Computed values

crystal & symmetry & method & result \\
\hline
RbKThCl$_{6}$ & P-31c, No. 163 & r²SCAN+rVV10 & occupied Th 5f band center relative to the valence band maximum -0.60 eV; Cl 3p electron count per atom (filled states) 5.5; occupied Cl 3p band center relative to the valence band maximum -0.82 eV \\
KPbFe$_{2}$Br$_{8}$ & C2/m, No. 12 & r²SCAN+U+rVV10 & occupied Fe 3d band center relative to the valence band maximum -5.22 eV; Br 4p electron count per atom (filled states) 5.5; occupied Br 4p band center relative to the valence band maximum -2.29 eV \\
MnSbS$_{2}$Cl & Pnma, No. 62 & r²SCAN+rVV10 & occupied S 3p band center relative to the valence band maximum -3.13 eV; Cl 3p electron count per atom (filled states) 5.6; occupied Cl 3p band center relative to the valence band maximum -3.38 eV \\
CrSbS$_{4}$ & C2/m, No. 12 & r²SCAN+rVV10 & occupied S 3p band center relative to the valence band maximum -2.56 eV \\
GdHSe & P-6m2, No. 187 & r2SCAN & occupied Se 4p band center relative to the valence band maximum -2.23 eV \\
Tl$_{5}$I$_{4}$Cl & I4, No. 79 & r²SCAN+rVV10 & occupied Cl 3p band center relative to the valence band maximum -2.46 eV \\
FeSi$_{4}$As$_{4}$ & P1, No. 1 & r2SCAN & occupied As 4p band center relative to the valence band maximum -3.64 eV \\
Rb$_{2}$PbGeBr$_{6}$ & P2$_{1}$/c, No. 14 & r²SCAN+rVV10 & occupied Ge 4s band center relative to the valence band maximum -6.76 eV; Ge 4p electron count per atom (filled states) 1.6; Br 4p electron count per atom (filled states) 5.5; occupied Br 4p band center relative to the valence band maximum -2.61 eV \\
NiGaCr$_{4}$Se$_{8}$ & F-43m, No. 216 & r2SCAN & occupied Cr 3d band center relative to the valence band maximum -2.52 eV; Se 4p electron count per atom (filled states) 4.6; occupied Se 4p band center relative to the valence band maximum -3.49 eV \\
Sn$_{4}$TeSe$_{3}$ & Pm, No. 6 & r²SCAN+rVV10 & occupied Te 5p band center relative to the valence band maximum -2.72 eV; Se 4p electron count per atom (filled states) 4.5; occupied Se 4p band center relative to the valence band maximum -3.02 eV \\
Li$_{3}$CeSc$_{2}$Te$_{6}$ & C2/m, No. 12 & r²SCAN+rVV10 & occupied Te 5s band center relative to the valence band maximum -11.00 eV; Te 5p electron count per atom (filled states) 4.8; occupied Te 5p band center relative to the valence band maximum -2.60 eV \\
Rb$_{2}$PoBr$_{2}$Cl$_{4}$ & I4/m, No. 87 & r²SCAN+rVV10 & occupied Cl 3p band center relative to the valence band maximum -1.67 eV \\
GdZn$_{3}$As$_{3}$ & P6$_{3}$/mmc, No. 194 & r2SCAN & occupied As 4s band center relative to the valence band maximum -11.34 eV; As 4p electron count per atom (filled states) 4.5; occupied As 4p band center relative to the valence band maximum -3.03 eV \\
BaCaI$_6$In$_2$ & R3 & r²SCAN+rVV10 & occupied I 5p band center relative to the valence band maximum -2.11 eV \\
Rb$_{2}$SnSeS$_{2}$ & C2/m, No. 12 & r²SCAN+rVV10 & occupied Se 4p band center relative to the valence band maximum -0.84 eV; S 3p electron count per atom (filled states) 4.9; occupied S 3p band center relative to the valence band maximum -1.57 eV \\
FrCeAuTe$_{3}$ & Cmcm, No. 63 & r²SCAN+rVV10 & occupied Te 5s band center relative to the valence band maximum -10.67 eV; Te 5p electron count per atom (filled states) 4.5; occupied Te 5p band center relative to the valence band maximum -2.02 eV \\